Formula  Symmetry  Method  Electrons per atom (filled shells, O 2p)  Band centre from the valence band top (filled shells, O 2p) [eV]
barium titanium niobium oxide Ba8Ti3Nb4O24  P3m1, no. 156  DFT-r2SCAN  5.0  -2.04